Computed values

We ran DFT-r2SCAN on α-VNaO$_3$ and found that its largest component of the Pockels tensor is 0.00 pm/V, its largest EO figure of merit n³r is 0.00 pm/V and its maximum electro-optic figure of merit n³r/ε (ε along the field) is 0.00 pm/V.